DFT results

At the DFT (r2SCAN) level, MnNi₂PdPt (P2₁/m) shows an on-site magnetic moment m_Mn of 3.88 μB, an on-site magnetic moment m_Pd of 0.25 μB and an on-site magnetic moment m_Pt of 0.32 μB. At the DFT (r2SCAN) level, Ag₆SbF₁₂(10-11) (R-3) (top layer F, then AgF) shows a work function Φ of 6.13 eV. According to Boltzmann equation in r2SCAN, AlTiSbO₆ (P4₂nm) (temperature: 300) has a directionally averaged lattice thermal conductivity κ_L at 300 K from the r2SCAN phonon BTE of 15.33 W m-1 K-1, a minimum principal component of κ_ph(300 K) from the BTE at the r²SCAN level of 15.07 W m-1 K-1, a κ_L,max/κ_L,min at 300 K (r2SCAN, BTE) of 1.05, a mean phonon Γ/ω at 300 K (r2SCAN BTE) of 1.32 % and a fraction of the phonon thermal conductivity carried by interband tunneling at 300 K (r2SCAN BTE) of 3.38 %. At the HSE06 + SOC level, p-type carriers in ZnHfF₆ (Fm-3m) shows an absolute Seebeck coefficient S(T = 900 K) at doping level N = 1e+18 cm⁻³ of 838 uV/K, an absolute Seebeck coefficient S(T = 900 K) at doping level N = 1e+19 cm⁻³ of 639 uV/K, an absolute Seebeck coefficient S(T = 900 K) at doping level N = 1e+20 cm⁻³ of 441 uV/K and an absolute Seebeck coefficient S(T = 900 K) at doping level N = 1e+21 cm⁻³ of 244 uV/K. At the DFT (r2SCAN) level, Be₈Al₂SiO₁₁(BO₃)F (R3m) shows a calculated E_g^dir of 4.74 eV. According to r2SCAN+rVV10, B₃N₃H₃Br₃ (Pnma) has a ΔH_f of -0.83 eV/atom. According to hybrid DFT (HSE06), Al on Si's site in amorphous La2Si2O7 (mean over sites) (remark: this method missed its lab check; a learned potential made the glass; only 2 of 6 sites gave a value) has a 0 → -1 charge transition level above the valence band top, atoms fixed in the relaxed structure of charge state 0 of 3.06 eV and a vertical charge transition level below the CBM, charge 0 to -1 of 2.97 eV. According to DFT (r2SCAN), Mg₂ZnWN₄ (I-42m) (at 300 kelvin) has a lattice thermal conductivity κ_L of an individual 100 nm crystallite along the a axis of 16 W m-1 K-1, a lattice thermal conductivity along the b axis within a single 100 nm grain of 16 W m-1 K-1 and a c-axis lattice thermal conductivity of a single 100 nm grain of 11 W m-1 K-1. At the DFT (r2SCAN) level, CaLa₂Rh (R-3m) shows an unscreened plasma energy of the conduction electrons of 3.04 eV, a smallest principal Drude plasma energy ħω_p of 2.75 eV, a position of the lowest plasmon resonance of 9.94 eV, a plasmonic figure of merit −ε′/ε″ at 633 nm of 0.20, a solar absorptance α_s (opaque) of 44 % and a luminous transmittance of a 10 nm thick film of 40 %. According to r2SCAN+rVV10, Sr2PbO4-type Cd₂SnO₄ has a calculated band-gap energy of 1.12 eV. According to GFN1-xTB (tight binding), TaW₃SSe₇ (P3m1) (-0.5% uniaxial strain parallel to [11-20]) has an average volume per atom of 18.4 Å3/atom. At the r2SCAN+rVV10 level, CsCuCrTe₂Se (P2₁/m) shows an occupation n_5p per Cs atom of 6.0, an occupied Cs 5p band centre relative to E_F of -9.06 eV, an occupation n_3d per Cu atom of 9.7, an occupied Cu 3d band centre relative to E_F of -2.60 eV, an occupation n_3d per Cr atom of 4.8 and an occupied Cr 3d band centre relative to E_F of -2.03 eV. According to DFT (r2SCAN), Ca₃CuAl₄ (Pmmn) has an electric field gradient V_zz at Cu of -4.16 ×10²¹ V/m², a η of the EFG at Cu of 0.74, an unsigned quadrupole coupling constant (QCC) of Cu of 22.1 MHz and a frequency of the uppermost Cu NQR line of 12.0 MHz. At the r2SCAN with HSE06 band edges level, aluminum replacing magnesium in MgHgO₂ (R-3m) (remark: further charges may be stable) shows a no. of unpaired electrons for defect charge +1 of 0.00 and a no. of unpaired electrons for defect charge 0 of 1. According to r2SCAN+U, Ag2FeGaO4 (P-3m1) has an rms displacement of O along c at 298 K of 0.072 Å and an O RMS displacement ⊥ c at 298 K of 0.076 Å. According to r2SCAN+rVV10, BaSrMgSbP (Cmc21) has an elastic stiffness constant C11 of 83.4 GPa, an elastic stiffness constant C12 of 28.7 GPa, an elastic stiffness constant C13 of 27.8 GPa, an elastic stiffness constant C22 of 62.2 GPa, an elastic stiffness constant C23 of 21.7 GPa and an elastic stiffness constant C33 of 62.8 GPa. At the r2SCAN+U level, double perovskite La₂CoFeO₆ (R-3) (at 600 kelvin) shows a cubic anharmonicity of the forces at classical thermal amplitudes as a percentage of the harmonic term of 20, a four-phonon scattering as a percentage of all scattering of heat-carrying phonons of 26 and a 100 × κ_C/(κ_P + κ_C) of 35. According to r2SCAN + SOC, Nb3MnFe8 (R3m) has a magnetocrystalline anisotropy coefficient of 0.19 MJ/m³, an E_MAE of 0.022 meV per magnetic atom, a magnetocrystalline anisotropy field μ₀H_A of 0.33 T, a κ (magnetic hardness) of 0.34, a theoretical maximum energy product of 299 kJ/m³ and a spin magnetization of 1.46 T. At the DFT (r2SCAN) level, Gd₂Cu₂In(1 1 0) (P4/mbm) (top layer half a plane of In, then Gd) shows a surface energy per unit area of 1.33 J/m². According to r2SCAN+rVV10, a neutral iron-on-calcium antisite in double perovskite Ca₂FeSbO₆ (40-atom supercell, referenced to the pure elements) (remark: not the ground state; doubtful: it includes the strain energy of another functional's geometry) has a formation energy E_f of 5.22 eV. According to DFT (r2SCAN), Mn5Si3-type Zr₅Si₃ (P6₃/mcm) has an rms displacement of Zr along c at 298 K of 0.067 Å, a Zr RMS displacement ⊥ c at 298 K of 0.062 Å, an rms displacement of Si along c at 298 K of 0.083 Å and a Si RMS displacement ⊥ c at 298 K of 0.066 Å. At the DFT (r2SCAN) level, RhTe (P6₃/mmc) shows a superconducting pairing gap of 0.39 meV, a relative width of the superconducting gap distribution of 81 %, a λ_L of 44 nm, a superconducting coherence length of 220 nm, a renormalized Sommerfeld coefficient γ_0(1 + λ_ep) of 4.5 mJ/(K² mol of formula units) and a total density of states at E_F (spin up + spin down) of 0.58 per eV per atom. According to r2SCAN+rVV10, In₂Te₃ (P6₁) has an effective mass of holes in the a–b plane of 1.3 m0 and a hole effective mass along c of 1.1 m0. In the lab, In2Te3 (α (ordered, low-temperature), F-43m) shows a hole mass of 1.1 m_e (approximate, from transport in intrinsic region). In the lab, In2Te3 (α, cubic, F-43m) shows a hole mass of 1.1 m_e. At the DFT (r2SCAN) level, TaNi(01-18) (R-3m) shows a surface energy per unit area of 2.84 J/m².